{"compound": "C1 Ti6", "space_group": "P-31m", "system": "in the unit cell of Hf6C", "method": "HSE12s", "calculated energy band gap [eV]": 0.00}
{"compound": "Ga6 O12 S1 Sr4", "space_group": "I-43m", "method": "GGA-PBEsol", "mean atomic volume [Å^3/atom]": 18.5}
{"compound": "RbCr3S3", "space_group": "P63/m", "method": "r2SCAN meta-GGA", "rubidium 4p occupation number per atom": 6.0, "VBM-referenced center of mass of the occupied Rb 4p partial DOS [eV]": -11.48, "chromium 3d occupation number per atom": 4.9, "VBM-referenced center of mass of the occupied Cr 3d partial DOS [eV]": -1.78, "sulfur 3p occupation number per atom": 4.8, "VBM-referenced center of mass of the occupied S 3p partial DOS [eV]": -3.65}
{"compound": "La1 Mg1 Sn2", "space_group": "I-42m", "method": "N12", "average DOS within approximately ±0.4 eV of the Fermi level [states/eV per atom]": 0.401}
{"compound": "Bi1 Ir1 N1 Sr2", "space_group": "P4/mmm", "method": "r2SCAN+rVV10", "iridium 5d occupation number per atom": 7.7, "occupied Ir 5d band center relative to the Fermi level [eV]": -2.49, "bismuth 6s occupation number per atom": 1.8, "occupied Bi 6s band center relative to the Fermi level [eV]": -10.49, "bismuth 6p occupation number per atom": 4.4, "occupied Bi 6p band center relative to the Fermi level [eV]": -1.86}
{"compound": "Al1 As1 B2 P2", "space_group": "I-4m2", "system": "(100) face, 8.6 Å slab", "method": "PBEsol+D3(BJ)", "work function [eV]": 4.94}
{"compound": "Cr1 Fe3", "space_group": "Pm-3n", "method": "r2SCAN meta-GGA", "reflectivity at 450 nm [%]": 53, "reflectivity at 550 nm [%]": 60, "reflectivity at 633 nm [%]": 63, "reflectivity at 650 nm [%]": 64}
{"compound": "tetragonal CaMnO3", "method": "r2SCAN+U", "convex hull distance ΔE_hull [meV/atom]": 27, "density [g/cm3]": 4.61}
{"compound": "B1 F5 Fe1", "space_group": "C2/c", "system": "(100) face, F termination above F and FeBF, from the bulk band edges", "method": "HSE06 hybrid DFT", "surface ionization potential [eV]": 7.11}
{"compound": "Co20Al3B6", "space_group": "Fm-3m", "method": "r2SCAN meta-GGA", "modulus of rigidity (G) [GPa]": 109, "elastic modulus [GPa]": 280}
{"compound": "Ir5 V3", "space_group": "Amm2", "method": "r2SCAN meta-GGA", "stiffness coefficient c44 [GPa]": 154, "stiffness coefficient c55 [GPa]": 140, "stiffness coefficient c66 [GPa]": 151}
{"compound": "Ga6 Ru1 Sr2", "space_group": "P-3m1", "method": "r2SCAN meta-GGA", "unscreened free-electron (Drude) plasma energy [eV]": 3.43, "minimum unscreened plasma energy over polarizations [eV]": 3.26, "ħω of the lowest plasmon [eV]": 13.38, "plasmonic quality factor −ε1/ε2 at 633 nm": 0.52, "solar absorptance of an opaque sample [%]": 34, "VLT (10 nm film) [%]": 25}